Simulation summary

Formula; Symmetry; System; Functional; Temperature above which the structure is dynamically stable by SCPH with a machine-learning potential corrected to r2SCAN [K]; Degree of anharmonicity σ at 300 K from SCPH with a machine-learned potential corrected to r2SCAN, neglecting zero-point vibrations
K5(O2)Br3; P4/mbm; temperature: 300; self-consistent phonons (a learned potential corrected by r2SCAN+rVV10, on DFT's structure as the potential relaxed it when warm); 0.0; 0.33